1. rhombohedral La2MnNiO6 [R-3]: PBEsol+SOC total moment μ$_{tot}$ 5.00 μB per formula unit
2. FeMnGe$_{2}$ [P4/mmm]: DFT (PBEsol) (remark: other calculations of this phase find no net moment) net moment per formula unit 0.69 μB
3. MnNbSi [Pnma]: DFT (r2SCAN) net moment 2.12 μB/formula unit
4. silver gallium sulfide (AgGaS$_{2}$) [P$\bar{4}$m2]: hybrid DFT (HSE06) total spin moment 0.00 μB per formula unit
5. Ta$_{3}$HfIn$_{3}$Ba$_{5}$O$_{18}$ [P$\bar{1}$]: DFT (r2SCAN) total magnetic moment per formula unit 0.00 μB
6. ThCa$_{2}$Na$_{2}$O$_{5}$ [C2/m]: DFT (r2SCAN) total spin moment 0.00 μB per formula unit
7. Cu$_{2}$Pd$_{3}$Ba [P6/mmm]: DFT (PBEsol) net moment 0.00 μB/formula unit
8. Pt$_{4}$CoFeTa$_{2}$ [Cmmm]: DFT (r2SCAN) (remark: another spin order may be lower) net moment per formula unit 4.08 μB
9. FeBiBa$_{2}$S$_{5}$ [Pnma]: HSEsol (remark: in its own antiferromagnetic order) total magnetic moment 0.00 μB/formula unit
10. Ag3IrF7 [Cm]: DFT (r2SCAN) net moment per formula unit 1.00 μB
11. westerveldite (iron arsenide): DFT (PBEsol) magnetic moment 0.00 μB per formula unit
12. Bi$_{3}$AgCs [I4mm]: DFT (r2SCAN) magnetic moment 0.00 μB/formula unit
13. Ga$_{4}$Rh$_{4}$Ca$_{3}$ [I$\bar{4}$3m]: DFT (PBEsol) total magnetic moment 0.00 μB per formula unit
14. Al$_{2}$Te$_{2}$S [P4$_{1}$]: r2SCAN+rVV10 magnetic moment 0.00 μB/formula unit
15. PtVS$_{2}$Se$_{2}$ [C2/m]: rVV10 (remark: another spin order may be lower) net moment 1.13 μB/formula unit
16. PdCo$_{2}$Te$_{4}$ [Fd$\bar{3}$m]: DFT (r2SCAN) magnetic moment 0.00 μB per formula unit
17. PtMgSr [Pnma]: DFT (r2SCAN) magnetic moment 0.00 μB/formula unit
18. Al$_{2}$Mg$_{2}$Ca [I4/mmm]: DFT (r2SCAN) magnetic moment 0.00 μB/formula unit
19. MgCuAs [F-43m]: DFT (r2SCAN) net moment 0.00 μB/formula unit
20. GaFeMn$_{6}$O$_{2}$ [Fm$\bar{3}$m]: DFT (PBEsol) (remark: doubtful: the run may have ended in a false, metastable or unconverged electronic or spin state; another spin order may be lower) net moment 18.97 μB/formula unit
21. B2 IrLu [Pm$\bar{3}$m]: DFT (r2SCAN) magnetic moment per formula unit 0.00 μB
22. Ni$_{2}$Si$_{3}$ [P6$_{3}$/mmc]: DFT (r2SCAN) net moment per formula unit 0.00 μB
23. Al$_{4}$CoNi$_{2}$ [P4/mmm]: WC net magnetic moment 0.64 μB/formula unit
24. sodium bismuth titanate (NaBiTi$_{2}$O$_{6}$) [R3]: DFT (r2SCAN) total spin moment per formula unit 0.00 μB
25. Be3Fe2Zr3O12 [Ia-3d]: r2SCAN+U total moment μ$_{tot}$ 0.00 μB per formula unit
26. Zn$_{2}$Co$_{3}$Hf [P4/mmm]: DFT (r2SCAN) (remark: another spin order may be lower) net moment per formula unit 3.20 μB
27. BiAgNa$_{2}$O$_{4}$ [P2/c]: DFT (r2SCAN) magnetic moment 0.00 μB/formula unit
28. NbMnSr$_{2}$O$_{6}$ [I4/m]: DFT (r2SCAN) total magnetic moment 0.00 μB/formula unit
29. SmMn2Ge2 [I4/mmm]: DFT (r2SCAN) (remark: 4f moments left out) total spin moment per formula unit 0.00 μB
30. epsilon-ferric oxide: r2SCAN+U total spin moment per formula unit 0.00 μB
31. CuPd$_{3}$Hf$_{2}$ [P4mm]: DFT (r2SCAN) total spin moment 0.00 μB per formula unit
32. PtBa$_{3}$O$_{4}$ [Cmm2]: HSEsol total magnetic moment 0.00 μB/formula unit